Calculated properties

P4/nmm BiOI(001) on Pm-3m SrTiO3(100) by r²SCAN+rVV10 with HSE06 band edges → valence-band offset (BiOI minus SrTiO3) -0.435 eV, conduction-band offset (BiOI minus SrTiO3) -1.76 eV
Y6P2TeS3 (space group C2/m) by r²SCAN → electron occupation of the 4d subshell per yttrium atom 2.1, electron occupation of the 3p subshell per phosphorus atom 3.9, occupied P 3p band centre relative to E_F -3.51 eV, electron occupation of the 5s subshell per tellurium atom 1.6, occupied Te 5s band centre relative to E_F -12.88 eV, electron occupation of the 5p subshell per tellurium atom 4.5